DFT results

Q: What does PET-OMat-S (machine-learned potential) give for AlPtTa (#216)?
A: The conventional cell volume (Z = 4) is 223.0 Å³.